ZnSb$_2$ (space group I4$_1$22, tetragonal) was studied in r2SCAN+rVV10, where its conventional cell volume (Z = 4) equals 327.1 Å³.